Crystal; Space group; Method; Result
zinc-blende CSi; -; SCAN; cell volume (Z = 4) 82.98 Å³
ordered Sc0.5In0.25Ga0.25N; P21/m; DFT-PBEsol; cell volume V (16 atoms) 177.5 Å³
KTbO2; P63/mmc; r²SCAN+rVV10; "unit-cell volume (8 atoms) 128.2 Å³; volume per atom 16.02 Å³"
In6N5P; P3m1; GFN1-xTB (tight binding); "cell volume 225.4 Å³; number of atoms in the cell 12; volume per atom 18.79 Å³"
Pd4Sb4SeTe3; R3; PET-MAD-S 1.6 (machine-learned potential); "unit cell volume (hexagonal axes) 848.1 Å³; number of formula units Z 3"
Ca2Rh3Zn; R-3m; DFT-PBEsol; unit-cell volume (hexagonal axes, 18 atoms) 311.0 Å³
rock-salt YN; Fm-3m; hybrid DFT (HSE06); volume of the conventional unit cell (8 atoms) 116.0 Å³
CsCl-type RuSi; Pm-3m; PET-OMat-S (machine-learned potential); volume of the unit cell (2 atoms) 25.31 Å³
Ni3Ru3Ta2; Pmmm; DFT (r2SCAN); conventional cell volume (8 atoms) 106.2 Å³
Ag2CO3; C2/m; DFT-PBEsol; volume of the unit cell (Z = 4) 302.9 Å³
AlC2Mn3; P63/mmc; DFT (r2SCAN); volume of the conventional unit cell (12 atoms) 126.0 Å³
Pb2S4Si; P21/m; DFT (r2SCAN); "cell volume 349.8 Å³; number of formula units Z 2; volume per atom 24.99 Å³"